First-principles data

YCrB4-type AlYbB$_{4}$
functional: r2SCAN meta-GGA
electrons per atom (filled shells, B 2p): 2.5
band centre from the Fermi level (filled shells, B 2p): -4.46 eV

PdTeSe (space group Pmn2$_{1}$)
functional: r2SCAN meta-GGA
electrons per atom (filled shells, Pd 4d): 9.1
band centre from the Fermi level (filled shells, Pd 4d): -3.45 eV
electrons per atom (filled shells, Te 5s): 1.9
band centre from the Fermi level (filled shells, Te 5s): -12.08 eV
electrons per atom (filled shells, Te 5p): 3.9
band centre from the Fermi level (filled shells, Te 5p): -4.19 eV

C12H18NiO4 (space group P-1)
functional: r2SCAN+rVV10
electrons per atom (filled shells, O 2p): 4.6
band centre from the valence band top (filled shells, O 2p): -5.32 eV

Pa$_{8}$LiS$_{17}$ (space group C2/m)
functional: r2SCAN meta-GGA
electrons per atom (filled shells, Pa 6d): 2.4
electrons per atom (filled shells, Pa 5f): 1.8
band centre from the Fermi level (filled shells, Pa 5f): -1.74 eV
electrons per atom (filled shells, S 3p): 4.4
band centre from the Fermi level (filled shells, S 3p): -3.80 eV

Ga$_{2}$Au$_{4}$CuSr (space group R$\bar{3}$m)
functional: r2SCAN meta-GGA
electrons per atom (filled shells, Cu 3d): 9.8
band centre from the Fermi level (filled shells, Cu 3d): -2.55 eV
electrons per atom (filled shells, Au 5d): 9.7
band centre from the Fermi level (filled shells, Au 5d): -4.88 eV
electrons per atom (filled shells, Ga 4s): 1.5
band centre from the Fermi level (filled shells, Ga 4s): -6.44 eV

C$_{12}$H$_{10}$Cl$_{2}$N$_{2}$S$_{2}$ (space group Cc)
functional: r2SCAN+rVV10
electrons per atom (filled shells, C 2p): 2.7
band centre from the valence band top (filled shells, C 2p): -5.29 eV
electrons per atom (filled shells, H 1s): 0.6
band centre from the valence band top (filled shells, H 1s): -6.81 eV
electrons per atom (filled shells, N 2p): 4.0
band centre from the valence band top (filled shells, N 2p): -5.75 eV

SrGeOSe2 (space group P212121)
functional: r2SCAN meta-GGA
electrons per atom (filled shells, Se 4p): 4.9
band centre from the valence band top (filled shells, Se 4p): -1.30 eV

Sc$_{5}$Ge$_{2}$Bi (space group I4/mcm)
functional: r2SCAN meta-GGA
electrons per atom (filled shells, Bi 6s): 1.6
band centre from the Fermi level (filled shells, Bi 6s): -11.73 eV
electrons per atom (filled shells, Bi 6p): 4.0
band centre from the Fermi level (filled shells, Bi 6p): -3.32 eV

EuYbI4 (space group P2/m)
functional: r2SCAN+rVV10
electrons per atom (filled shells, I 5p): 5.2
band centre from the valence band top (filled shells, I 5p): -4.30 eV

AuBa$_{3}$I$_{2}$ (space group C2/m)
functional: r2SCAN+rVV10
electrons per atom (filled shells, Ba 5p): 6.0
band centre from the Fermi level (filled shells, Ba 5p): -14.72 eV
electrons per atom (filled shells, Au 5d): 9.8
band centre from the Fermi level (filled shells, Au 5d): -4.70 eV
electrons per atom (filled shells, I 5p): 5.7
band centre from the Fermi level (filled shells, I 5p): -5.23 eV

BaSrZn2Ga2 (space group P-3m1)
functional: r2SCAN meta-GGA
electrons per atom (filled shells, Ba 5p): 6.0
band centre from the Fermi level (filled shells, Ba 5p): -13.69 eV
electrons per atom (filled shells, Zn 3d): 10
band centre from the Fermi level (filled shells, Zn 3d): -7.23 eV
electrons per atom (filled shells, Ga 4s): 1.6
band centre from the Fermi level (filled shells, Ga 4s): -5.87 eV

SnGaAg$_{2}$Sr (space group I4mm)
functional: r2SCAN meta-GGA
electrons per atom (filled shells, Sn 5s): 1.5
band centre from the Fermi level (filled shells, Sn 5s): -7.44 eV
electrons per atom (filled shells, Sn 5p): 3.4
band centre from the Fermi level (filled shells, Sn 5p): -2.33 eV

Ir$_{8}$Rh$_{2}$V (space group C2/m)
functional: r2SCAN meta-GGA
electrons per atom (filled shells, V 3d): 3.8
band centre from the Fermi level (filled shells, V 3d): -2.57 eV
electrons per atom (filled shells, Rh 4d): 8.2
band centre from the Fermi level (filled shells, Rh 4d): -3.24 eV
electrons per atom (filled shells, Ir 5d): 7.8
band centre from the Fermi level (filled shells, Ir 5d): -3.80 eV

La$_{4}$B$_{2}$N$_{5}$ (space group C2/m)
functional: r2SCAN meta-GGA
electrons per atom (filled shells, La 5d): 1.4
band centre from the Fermi level (filled shells, La 5d): -3.17 eV
electrons per atom (filled shells, La 4f): 0.2
band centre from the Fermi level (filled shells, La 4f): -2.40 eV
electrons per atom (filled shells, B 2p): 1.6
band centre from the Fermi level (filled shells, B 2p): -4.45 eV

LaGa2Bi (space group P4/mmm)
functional: r2SCAN+rVV10
electrons per atom (filled shells, La 5d): 2.4
band centre from the Fermi level (filled shells, La 5d): -2.68 eV
electrons per atom (filled shells, La 4f): 0.2
band centre from the Fermi level (filled shells, La 4f): -1.35 eV
electrons per atom (filled shells, Ga 4s): 1.4
band centre from the Fermi level (filled shells, Ga 4s): -5.48 eV

BiGa$_{5}$Zn (space group P4/mmm)
functional: r2SCAN meta-GGA
electrons per atom (filled shells, Bi 6s): 1.8
band centre from the Fermi level (filled shells, Bi 6s): -10.61 eV
electrons per atom (filled shells, Bi 6p): 2.8
band centre from the Fermi level (filled shells, Bi 6p): -3.04 eV

Ca$_{3}$LiSb$_{2}$H (space group Pnma)
functional: r2SCAN meta-GGA
electrons per atom (filled shells, Sb 5s): 1.7
band centre from the valence band top (filled shells, Sb 5s): -8.31 eV
electrons per atom (filled shells, Sb 5p): 5.0
band centre from the valence band top (filled shells, Sb 5p): -1.35 eV
electrons per atom (filled shells, H 1s): 1.6
band centre from the valence band top (filled shells, H 1s): -3.63 eV

In$_{2}$Co$_{2}$La$_{7}$ (space group Cmmm)
functional: r2SCAN meta-GGA
electrons per atom (filled shells, In 5s): 1.2
band centre from the Fermi level (filled shells, In 5s): -5.38 eV
electrons per atom (filled shells, In 5p): 2.2
band centre from the Fermi level (filled shells, In 5p): -1.37 eV

DyPd2Ge2 (space group I4/mmm)
functional: r2SCAN meta-GGA
electrons per atom (filled shells, Ge 4p): 2.9
band centre from the Fermi level (filled shells, Ge 4p): -3.58 eV

PdSr$_{2}$P$_{2}$ (space group C2/m)
functional: r2SCAN meta-GGA
electrons per atom (filled shells, Pd 4d): 9.4
band centre from the Fermi level (filled shells, Pd 4d): -3.26 eV
electrons per atom (filled shells, P 3p): 4.3
band centre from the Fermi level (filled shells, P 3p): -2.41 eV

ULaS$_{3}$ (space group Pnma)
functional: r2SCAN meta-GGA
electrons per atom (filled shells, La 5d): 1.8
electrons per atom (filled shells, La 4f): 0.2
band centre from the Fermi level (filled shells, La 4f): -3.18 eV
electrons per atom (filled shells, U 6d): 2.1
electrons per atom (filled shells, U 5f): 3.1
band centre from the Fermi level (filled shells, U 5f): -0.81 eV

(NH$_{4}$)$_{2}$PO$_{3}$F·H$_{2}$O (space group P2$_{1}$/c)
functional: r2SCAN+rVV10
electrons per atom (filled shells, N 2p): 4.3
band centre from the valence band top (filled shells, N 2p): -6.41 eV
electrons per atom (filled shells, H 1s): 0.4
band centre from the valence band top (filled shells, H 1s): -6.61 eV
electrons per atom (filled shells, P 3p): 1.1
band centre from the valence band top (filled shells, P 3p): -4.45 eV

Cr$_{6}$C$_{2}$N (space group P$\bar{3}$1m)
functional: r2SCAN meta-GGA
electrons per atom (filled shells, Cr 3d): 4.9
band centre from the Fermi level (filled shells, Cr 3d): -2.40 eV
electrons per atom (filled shells, C 2p): 3.3
band centre from the Fermi level (filled shells, C 2p): -4.82 eV
electrons per atom (filled shells, N 2p): 4.1
band centre from the Fermi level (filled shells, N 2p): -6.31 eV

Li2CuCdCl6 (space group C2/c)
functional: r2SCAN+U
electrons per atom (filled shells, Cu 3d): 9.3
band centre from the valence band top (filled shells, Cu 3d): -3.33 eV
electrons per atom (filled shells, Cd 4d): 10
band centre from the valence band top (filled shells, Cd 4d): -6.69 eV
electrons per atom (filled shells, Cl 3p): 5.7
band centre from the valence band top (filled shells, Cl 3p): -1.54 eV

SnGa$_{2}$La$_{2}$ (space group Cmcm)
functional: r2SCAN meta-GGA
electrons per atom (filled shells, Ga 4p): 2.2
band centre from the Fermi level (filled shells, Ga 4p): -2.33 eV
electrons per atom (filled shells, Sn 5s): 1.2
band centre from the Fermi level (filled shells, Sn 5s): -7.40 eV
electrons per atom (filled shells, Sn 5p): 2.8
band centre from the Fermi level (filled shells, Sn 5p): -2.10 eV

KCsAs$_{2}$P (space group Fmmm)
functional: r2SCAN+rVV10
electrons per atom (filled shells, As 4p): 3.7
band centre from the valence band top (filled shells, As 4p): -3.09 eV
electrons per atom (filled shells, P 3p): 3.8
band centre from the valence band top (filled shells, P 3p): -3.19 eV

MgMnIr2 (space group P4/mmm)
functional: r2SCAN meta-GGA
electrons per atom (filled shells, Mn 3d): 5.5
band centre from the Fermi level (filled shells, Mn 3d): -2.87 eV
electrons per atom (filled shells, Ir 5d): 8.3
band centre from the Fermi level (filled shells, Ir 5d): -2.81 eV

Pt$_{5}$PdV$_{2}$ (space group Pbam)
functional: r2SCAN meta-GGA
electrons per atom (filled shells, V 3d): 3.7
band centre from the Fermi level (filled shells, V 3d): -2.11 eV
electrons per atom (filled shells, Pd 4d): 9.2
band centre from the Fermi level (filled shells, Pd 4d): -3.42 eV
electrons per atom (filled shells, Pt 5d): 8.9
band centre from the Fermi level (filled shells, Pt 5d): -3.81 eV

NiYGe$_{2}$ (space group Cmcm)
functional: r2SCAN meta-GGA
electrons per atom (filled shells, Y 4d): 2.2
band centre from the Fermi level (filled shells, Y 4d): -2.85 eV
electrons per atom (filled shells, Ni 3d): 8.9
band centre from the Fermi level (filled shells, Ni 3d): -2.44 eV
electrons per atom (filled shells, Ge 4s): 1.4
band centre from the Fermi level (filled shells, Ge 4s): -9.30 eV

IrCoMg$_{2}$As$_{2}$ (space group Ibam)
functional: r2SCAN meta-GGA
electrons per atom (filled shells, As 4p): 4.2
band centre from the Fermi level (filled shells, As 4p): -4.49 eV

Sr3GaTi2O9 (space group P-3m1)
functional: r2SCAN meta-GGA
electrons per atom (filled shells, Ga 4s): 0.5
band centre from the Fermi level (filled shells, Ga 4s): -5.92 eV
electrons per atom (filled shells, Ga 4p): 0.7
band centre from the Fermi level (filled shells, Ga 4p): -3.79 eV
electrons per atom (filled shells, Ti 3d): 2.0
band centre from the Fermi level (filled shells, Ti 3d): -3.08 eV

Li$_{3}$TaO$_{4}$ (lithium orthotantalate) (space group C2/m)
functional: r2SCAN meta-GGA
electrons per atom (filled shells, Ta 5d): 2.4
band centre from the valence band top (filled shells, Ta 5d): -3.85 eV
electrons per atom (filled shells, O 2p): 5.1
band centre from the valence band top (filled shells, O 2p): -2.14 eV